Calculated properties

* B2 CoAl (space group Pm-3m), +2.25% biaxial strain in the (111) plane: PET-MAD-S 1.6 (machine-learned potential) V/N 12 Å3/atom